Computed values

Formula; Space group; System; Theory; Remark; Result
C3Mo2Nb3Ta; No. 156; -; rVV10; doubtful: it includes the strain energy of another functional's geometry; formation energy -0.38 eV/atom
C13H10ClN3OS; No. 2; -; r2SCAN+rVV10; -; "energy above hull 263 meV/atom; cohesive energy 5.09 eV/atom; density 1.56 g/cm³"
Al4Co3Pt; No. 229; -; DFT-PBEsol; -; bulk modulus 191 GPa
Co2Pd3; C2/m; -; DFT (r2SCAN); -; net magnetic moment 0.99 μB/atom
Nb4Si4TaTi; No. 83; +1% biaxial strain in the (001) plane; rev-vdW-DF2; -; density of states within about 0.2 eV of the Fermi level 0.566 states/eV per atom
Au3NbTe4; No. 215; -; r2SCAN with spin–orbit coupling; -; "valence split off energy 0.25 eV; valence spin splitting 2 meV; conduction spin splitting 0.00 meV"
LaSiTe3; R-3; light: lamp, lifetime: 1, gap: HSE06, bands: semilocal; a photovoltaic cell's simulation (drift-diffusion, with HSE06's gap and AMSET on r2SCAN's bands); -; "cell efficiency under the lamp 16.5 %; open-circuit voltage under the lamp 0.54 V; short-circuit current per watt under the lamp 426 mA/W; fill factor under the lamp 71 %"
Ir3SiY3; No. 12; -; DFT (r2SCAN); -; "electrons per atom (filled shells, Y 4d) 2.0; band centre from the Fermi level (filled shells, Y 4d) -2.49 eV; electrons per atom (filled shells, Ir 5d) 8.2; band centre from the Fermi level (filled shells, Ir 5d) -2.71 eV; electrons per atom (filled shells, Si 3p) 2.8; band centre from the Fermi level (filled shells, Si 3p) -4.23 eV"